r²SCAN+D3(BJ) gives Al3 Ga5 S3 Se5 (P3m1, No. 156) a reciprocal of the direction-averaged inverse hole effective mass of 0.584 m0. TASK gives F6 Ga1 Y1 (Fm-3m, No. 225) (remark: doubtful) a reciprocal of the direction-averaged inverse hole effective mass of 4.322 m0. DFT-LDA gives P4 Sn3 (P-43m, No. 215) a reciprocal of the direction-averaged inverse hole effective mass of 0.401 m0. DFT (PBEsol) predicts that Sr9Te2SeC9 (P-62m) (on the lattice of Ca9Te2SeC9) has a reciprocal of the direction-averaged inverse hole effective mass of 0.422 m0. HSE12s predicts that Cs3RbTlBr5 (P1) (remark: doubtful) has a reciprocal of the direction-averaged inverse hole effective mass of 1.724 m0. DFT (PBEsol) predicts that Hg2 Pb2 S3 Te1 (R3m, No. 160) (remark: doubtful: the gap is so narrow that the bands may be inverted) has a reciprocal of the direction-averaged inverse hole effective mass of 0.689 m0. HISS predicts that C6 N6 O3 (P21, No. 4) (at 4 GPa) (remark: doubtful) has a reciprocal of the direction-averaged inverse hole effective mass of 2.802 m0. DFT (PBEsol) gives Be2 Hg2 Mg1 Te5 (R3m, No. 160) (at 2 GPa) a reciprocal of the direction-averaged inverse hole effective mass of 0.244 m0.